| Crystal | Space group | Functional | Remark | Result |
|---|---|---|---|---|
| Hf3Zr2WSi6C12 | #157 | GGA-PBEsol | - | volume of the conventional unit cell 306.5 Å³; number of formula units Z 1 |
| Sr2BiI | #123 | r²SCAN | - | unit-cell volume (4 atoms) 158.9 Å³; volume per atom 39.73 Å³ |
| V2CrCo | #123 | GGA-PBEsol | - | cell volume 46.78 Å³; number of formula units Z 1 |
| CuFeOSe | #156 | PET-OMat-S (machine-learned potential) | not the ground state | unit cell volume (Z = 1) 66.61 Å³ |
| Mn3Co5Pd2 | #156 | GGA-PBEsol | - | unit cell volume 111.9 Å³; number of formula units Z 1 |
| KBa5Hf5NbO18 | #47 | r²SCAN | - | cell volume 429.9 Å³; number of atoms in the cell 30; volume per atom 14.33 Å³ |
| TaWS3Se | P3m1 | rev-vdW-DF2 | - | volume of the unit cell 115.6 Å³; number of formula units Z 1 |
| Bi4SSeTe4 | #160 | r2SCAN+rVV10 | - | unit cell volume (hexagonal axes) 971.0 Å³; number of formula units Z 3 |